Compound; Symmetry; Functional; Result
Cu(H3PO4)2(H2PO4)2; P-1; r²SCAN+rVV10; "shortest H–O bond length 0.98 Å; shortest P–O bond length 1.50 Å; shortest Cu–O bond length 1.94 Å"
monoclinic Ca2NpO5; C2/c; r2SCAN; "shortest Np–O bond length 1.99 Å; shortest Ca–O bond length 2.26 Å"
In2SbAs; I-42d; r²SCAN+rVV10; "shortest In–As bond length 2.65 Å; shortest In–Sb bond length 2.81 Å"
NiPS3; R-3; r²SCAN+rVV10; "shortest P–S bond length 2.04 Å; shortest Ni–S bond length 2.44 Å"
monoclinic Nb2Se9; C2/c; r²SCAN+rVV10; "distance between nearest selenium atoms 2.32 Å; shortest Nb–Se bond length 2.63 Å"
orthorhombic Er2SiO4Se; Pbcm; r2SCAN; "shortest Si–O bond length 1.63 Å; shortest Er–O bond length 2.31 Å; shortest Er–Se bond length 2.85 Å"
monoclinic Cs3LiIrO4; C2/c; r2SCAN; "shortest Ir–O bond length 1.91 Å; shortest Li–O bond length 1.97 Å; shortest Cs–O bond length 2.98 Å"
K2MgNpSe4; P2/m; r²SCAN+rVV10; "shortest Np–Se bond length 2.79 Å; shortest Mg–Se bond length 2.81 Å; shortest K–Se bond length 3.24 Å"
rhombohedral HfTa(PO4)3; R3c; r2SCAN; "shortest P–O bond length 1.51 Å; shortest Ta–O bond length 1.95 Å; shortest Hf–O bond length 2.04 Å"
tetragonal Pb3Ti2O7; I4/mmm; r2SCAN; "shortest Ti–O bond length 1.94 Å; shortest Pb–O bond length 2.57 Å"
monoclinic Cs2Ba3I8; C2/m; r²SCAN+rVV10; "shortest Ba–I bond length 3.40 Å; shortest Cs–I bond length 3.78 Å"
monoclinic GdCrVO6; Cc; r²SCAN+U; "shortest Cr–O bond length 1.77 Å; shortest V–O bond length 1.79 Å; shortest Gd–O bond length 2.28 Å"
tetragonal BaNiBiAs; P4/nmm; r²SCAN+rVV10; "shortest Ni–As bond length 2.40 Å; distance between nearest bismuth atoms 3.07 Å; shortest Ba–Ni bond length 3.41 Å"
triclinic C6H20BGaO; P-1; r²SCAN+rVV10; "shortest H–C bond length 1.09 Å; shortest H–B bond length 1.20 Å; shortest C–O bond length 1.45 Å; shortest Ga–H bond length 1.83 Å"
orthorhombic V6GaAl5; Immm; r2SCAN; "shortest V–Al bond length 2.67 Å; shortest V–Ga bond length 2.67 Å; distance between nearest aluminum atoms 2.68 Å"
MnV4O12; C2; r²SCAN+U; "shortest V–O bond length 1.59 Å; shortest Mn–O bond length 1.86 Å"
tetragonal Ba2Te3; I41/amd; r²SCAN+rVV10; "distance between nearest tellurium atoms 3.22 Å; shortest Ba–Te bond length 3.36 Å"
Zr3Co8Ir; R3m; r2SCAN; "distance between nearest cobalt atoms 2.39 Å; shortest Zr–Co bond length 2.69 Å; shortest Co–Ir bond length 2.76 Å"
AgNiF4; P21/c; r²SCAN+U; "shortest Ni–F bond length 1.96 Å; shortest Ag–F bond length 2.04 Å"
orthorhombic Ag4ZnGa; Pnma; r2SCAN; "shortest Ag–Ga bond length 2.64 Å; shortest Ag–Zn bond length 2.67 Å"
monoclinic BiCuNpO6; Cc; r²SCAN+U; "shortest Np–O bond length 1.91 Å; shortest Cu–O bond length 1.94 Å; shortest Bi–O bond length 2.26 Å"
trigonal Fr2RbAt3; P-3m1; r²SCAN+rVV10; "shortest Rb–At bond length 3.77 Å; shortest Fr–At bond length 3.97 Å"
LaPd6Si6; Ibam; r2SCAN; "shortest Pd–Si bond length 2.40 Å; shortest La–Pd bond length 3.29 Å"
orthorhombic NbCuGe; Pnma; r2SCAN; "shortest Cu–Ge bond length 2.39 Å; shortest Nb–Ge bond length 2.69 Å"